Computed values

| formula | space group | functional | remark | energy of mixing ΔE_mix (reference states: Cs2SCl4Br2 and Cs2SI4Br2, both in space group I4/mmm) [meV atom⁻¹] |
|---|---|---|---|---|
| Cs2SI2Cl2Br2 | #69 | HISS+SOC | doubtful: it includes the strain energy of another functional's geometry | -65.53 |